Computed values

LiCu2F4 in No. 11 / r2SCAN meta-GGA / separation of the two highest valence bands in the VBM spin channel 0.71 eV